Computed values

Task: estimate the r²SCAN result for Au₃Hf in I4/mmm, No. 139.
Answer: states at the Fermi level 0.43 per eV per atom